Simulation summary

Cs3BaGe2Cl9 in P-3m1 was studied in r2SCAN+rVV10, where its Ba-site Vzz equals -4.25 ×10²¹ V/m², its EFG asymmetry parameter η at the Ba site equals 0.00, its size of the Ba NMR quadrupolar coupling CQ equals 24.3 MHz, its highest Ba NQR frequency equals 12.1 MHz, its Ge-site Vzz equals -0.185 ×10²¹ V/m² and its EFG asymmetry parameter η at the Ge site equals 0.00.
Cs4EuSn3Se9 in R3 was studied in r2SCAN+rVV10, where its Eu-site Vzz equals -1.77 ×10²¹ V/m², its EFG asymmetry parameter η at the Eu site equals 0.00, its size of the Eu NMR quadrupolar coupling CQ equals 38.6 MHz, its highest Eu NQR frequency equals 11.6 MHz, its Sn-site Vzz equals 9.42 ×10²¹ V/m² and its EFG asymmetry parameter η at the Sn site equals 0.84.
Ca(SH)I in P6₃mc was studied in r2SCAN+rVV10, where its I-site Vzz equals -1.23 ×10²¹ V/m², its EFG asymmetry parameter η at the I site equals 0.00, its size of the I NMR quadrupolar coupling CQ equals 20.4 MHz and its highest I NQR frequency equals 6.13 MHz.
Within r2SCAN+rVV10, CsNaSr₂Cl₆ in R3 is found to have a Cs-site Vzz of 7.35 ×10²¹ V/m², an EFG asymmetry parameter η at the Cs site of 0.00, a size of the Cs NMR quadrupolar coupling CQ of 0.610 MHz, a highest Cs NQR frequency of 0.131 MHz, a Na-site Vzz of 0.055 ×10²¹ V/m² and an EFG asymmetry parameter η at the Na site of 0.00.
Within r2SCAN, Sc₂GaN in R3̄m is found to have a Sc-site Vzz of 0.80 ×10²¹ V/m², an EFG asymmetry parameter η at the Sc site of 0.00, a size of the Sc NMR quadrupolar coupling CQ of 4.27 MHz, a highest Sc NQR frequency of 0.915 MHz, a Ga-site Vzz of -18.3 ×10²¹ V/m² and an EFG asymmetry parameter η at the Ga site of 0.00.
Within r2SCAN+U, FePtInO₆ in P4₂nm is found to have a Fe-site Vzz of 4.11 ×10²¹ V/m², an EFG asymmetry parameter η at the Fe site of 0.52, an In-site Vzz of 7.58 ×10²¹ V/m², an EFG asymmetry parameter η at the In site of 0.60, a size of the In NMR quadrupolar coupling CQ of 141 MHz and a highest In NQR frequency of 22.9 MHz.
Rb₃Pb₂CeSe₆ in C2/m was studied in r2SCAN+rVV10, where its Pb-site Vzz equals -0.54 ×10²¹ V/m² and its EFG asymmetry parameter η at the Pb site equals 0.39.
Within r2SCAN+U, LiMo₆Cl₁₃ in P1̄ is found to have a Li-site Vzz of 0.018 ×10²¹ V/m², an EFG asymmetry parameter η at the Li site of 0.46, a size of the Li NMR quadrupolar coupling CQ of 0.018 MHz and a highest Li NQR frequency of 0.009 MHz.
Hf₈Bi in I4/mmm was studied in r2SCAN, where its Bi-site Vzz equals -12.8 ×10²¹ V/m², its EFG asymmetry parameter η at the Bi site equals 0.00, its size of the Bi NMR quadrupolar coupling CQ equals 131 MHz and its highest Bi NQR frequency equals 21.9 MHz.
Within r2SCAN, KCuHfSe₂S in Cmcm is found to have a K-site Vzz of 1.13 ×10²¹ V/m², an EFG asymmetry parameter η at the K site of 0.31, a size of the K NMR quadrupolar coupling CQ of 1.65 MHz, a highest K NQR frequency of 0.837 MHz, a Cu-site Vzz of 1.85 ×10²¹ V/m² and an EFG asymmetry parameter η at the Cu site of 0.53.
Within r2SCAN+rVV10, Sb₃AsS₆ in P2₁/m is found to have an As-site Vzz of -12.5 ×10²¹ V/m², an EFG asymmetry parameter η at the As site of 0.09, a size of the As NMR quadrupolar coupling CQ of 94.3 MHz and a highest As NQR frequency of 47.2 MHz.
Within r2SCAN+U, NiGeAsO6 in P-31c is found to have a Ni-site Vzz of 1.10 ×10²¹ V/m², an EFG asymmetry parameter η at the Ni site of 0.00, a size of the Ni NMR quadrupolar coupling CQ of 4.31 MHz, a highest Ni NQR frequency of 2.16 MHz, a Ge-site Vzz of 2.93 ×10²¹ V/m² and an EFG asymmetry parameter η at the Ge site of 0.00.
La2Si2I in Imma was studied in r2SCAN+rVV10, where its La-site Vzz equals -5.53 ×10²¹ V/m², its EFG asymmetry parameter η at the La site equals 0.05, its size of the La NMR quadrupolar coupling CQ equals 27.6 MHz, its highest La NQR frequency equals 5.90 MHz, its Si-site Vzz equals -2.15 ×10²¹ V/m² and its EFG asymmetry parameter η at the Si site equals 0.89.
Within r2SCAN+rVV10, FrSnS₃ in P1̄ is found to have a Fr-site Vzz of 13.4 ×10²¹ V/m², an EFG asymmetry parameter η at the Fr site of 0.25, a Sn-site Vzz of -6.44 ×10²¹ V/m² and an EFG asymmetry parameter η at the Sn site of 0.16.
Y₂PdAl₆ in P3̄m1 was studied in r2SCAN, where its Al-site Vzz equals 1.16 ×10²¹ V/m², its EFG asymmetry parameter η at the Al site equals 0.77, its size of the Al NMR quadrupolar coupling CQ equals 4.10 MHz and its highest Al NQR frequency equals 1.13 MHz.
Mg₂Rh₄Pt₂B in I4/mmm was studied in r2SCAN, where its B-site Vzz equals 0.19 ×10²¹ V/m², its EFG asymmetry parameter η at the B site equals 0.00, its size of the B NMR quadrupolar coupling CQ equals 0.187 MHz and its highest B NQR frequency equals 0.094 MHz.